Simulation summary

compound  space group  method  result
PtPrAs  P63/mmc  r2SCAN+rVV10  charge-current spin polarization P_j (majority spin positive) 0.0 %; √⟨v_F²⟩ 4.14 10⁵ m/s; smallest principal plasma frequency 2.10 eV; ρλ product 39.8 10⁻¹⁶ Ω m²; ρλ figure of merit along the optimum axis 38.0 10⁻¹⁶ Ω m²; resistivity times electron mean free path along the axis where the product is largest 40.8 10⁻¹⁶ Ω m²
IrYC  Pmmm  r2SCAN+rVV10  charge-current spin polarization P_j (majority spin positive) 0.0 %; √⟨v_F²⟩ 5.37 10⁵ m/s; smallest principal plasma frequency 2.27 eV; ρλ product 13.7 10⁻¹⁶ Ω m²; ρλ figure of merit along the optimum axis 8.0 10⁻¹⁶ Ω m²; resistivity times electron mean free path along the axis where the product is largest 34.5 10⁻¹⁶ Ω m²
Ti3Ni16Ru4P6  R3m  DFT-r2SCAN  charge-current spin polarization P_j (majority spin positive) 0.0 %; smallest principal plasma frequency 0.79 eV; ω_p (maximum over directions) 0.98 eV; ρλ product 64.0 10⁻¹⁶ Ω m²; ρλ figure of merit along the optimum axis 57.3 10⁻¹⁶ Ω m²; resistivity times electron mean free path along the axis where the product is largest 83.6 10⁻¹⁶ Ω m²
Zn5Y  P6/mmm  r2SCAN+rVV10  charge-current spin polarization P_j (majority spin positive) 0.0 %; √⟨v_F²⟩ 7.78 10⁵ m/s; smallest principal plasma frequency 5.02 eV; ρλ product 14.4 10⁻¹⁶ Ω m²; ρλ figure of merit along the optimum axis 13.1 10⁻¹⁶ Ω m²; resistivity times electron mean free path along the axis where the product is largest 15.2 10⁻¹⁶ Ω m²
Ir3RuB  P3m1  DFT-r2SCAN  charge-current spin polarization P_j (majority spin positive) 0.0 %; smallest principal plasma frequency 3.86 eV; ω_p (maximum over directions) 8.03 eV; ρλ product 6.4 10⁻¹⁶ Ω m²; ρλ figure of merit along the optimum axis 4.8 10⁻¹⁶ Ω m²; resistivity times electron mean free path along the axis where the product is largest 17.6 10⁻¹⁶ Ω m²
GaRh2Fe3  P-3m1  DFT-PBE  charge-current spin polarization P_j (majority spin positive) 78 %; squared plasma energy (ħω_p)² of the majority spin channel less that of the minority channel 12.3 eV²
TlMg5CaF  P4/nmm  r2SCAN+rVV10  charge-current spin polarization P_j (majority spin positive) 0.0 %; √⟨v_F²⟩ 9.03 10⁵ m/s; ρλ product 19.8 10⁻¹⁶ Ω m²; ρλ figure of merit along the optimum axis 13.3 10⁻¹⁶ Ω m²; ω_p (maximum over directions) 6.16 eV
Zr2SiPS2  P-4m2  r2SCAN+rVV10  charge-current spin polarization P_j (majority spin positive) 0.0 %; √⟨v_F²⟩ 6.07 10⁵ m/s; smallest principal plasma frequency 1.78 eV; ρλ product 19.3 10⁻¹⁶ Ω m²; ρλ figure of merit along the optimum axis 14.5 10⁻¹⁶ Ω m²; resistivity times electron mean free path along the axis where the product is largest 57.6 10⁻¹⁶ Ω m²
NiZrP  Pnma  DFT-PBEsol  charge-current spin polarization P_j (majority spin positive) 0.0 %
AuPd3Th3  R-3  DFT-PBE  charge-current spin polarization P_j (majority spin positive) 0.0 %
AlBeCo  P4/nmm  DFT-r2SCAN  charge-current spin polarization P_j (majority spin positive) 0.0 %; smallest principal plasma frequency 2.65 eV; ω_p (maximum over directions) 3.66 eV; ρλ product 18.4 10⁻¹⁶ Ω m²; ρλ figure of merit along the optimum axis 14.2 10⁻¹⁶ Ω m²; resistivity times electron mean free path along the axis where the product is largest 44.2 10⁻¹⁶ Ω m²
Mg3Zn  P63/mmc  DFT-r2SCAN  charge-current spin polarization P_j (majority spin positive) 0.0 %
MoK2As2  R-3  DFT-r2SCAN  charge-current spin polarization P_j (majority spin positive) 0.0 %
Mn3PtH  P-4m2  DFT-r2SCAN  charge-current spin polarization P_j (majority spin positive) 0.0 %; smallest principal plasma frequency 2.88 eV; ω_p (maximum over directions) 3.73 eV; ρλ product 14.8 10⁻¹⁶ Ω m²; ρλ figure of merit along the optimum axis 12.6 10⁻¹⁶ Ω m²; resistivity times electron mean free path along the axis where the product is largest 22.8 10⁻¹⁶ Ω m²
GaLuC  Cmcm  DFT-r2SCAN  charge-current spin polarization P_j (majority spin positive) 0.0 %
ScWC2  P63/mmc  DFT-PBEsol  charge-current spin polarization P_j (majority spin positive) 0.0 %
GaMn3As  P4/nmm  DFT-r2SCAN  charge-current spin polarization P_j (majority spin positive) 0.0 %
GaTi2O  P63/mmc  r2SCAN+rVV10  charge-current spin polarization P_j (majority spin positive) 0.0 %; √⟨v_F²⟩ 2.36 10⁵ m/s; smallest principal plasma frequency 2.04 eV; ρλ product 16.8 10⁻¹⁶ Ω m²; ρλ figure of merit along the optimum axis 13.3 10⁻¹⁶ Ω m²; resistivity times electron mean free path along the axis where the product is largest 35.3 10⁻¹⁶ Ω m²